Calculated properties

compound & symmetry & case & method & result \\
\hline
MnPdGe & P-62m & neutral Pd vacancy, Pd-rich & r²SCAN & formation energy before relaxation 1.68 eV; change in total magnetic moment 1.1 Bohr magnetons \\
monoclinic Sr$_{2}$Ir$_{3}$O$_{8}$ & C2/m & neutral v$_{Sr}$, Sr-rich & r²SCAN & formation energy before relaxation 7.36 eV; change in total magnetic moment 0.0 Bohr magnetons \\
tetragonal CdZnSi$_{2}$As$_{4}$ & I$\bar{4}$ & neutral v$_{Cd}$, Cd-rich & r²SCAN & formation energy before relaxation 2.96 eV; change in total magnetic moment 0.0 Bohr magnetons \\
tetragonal AgZn$_{2}$AlSe$_{4}$ & I$\bar{4}$2m & neutral v$_{Ag}$, Ag-rich & r²SCAN & formation energy before relaxation 1.35 eV \\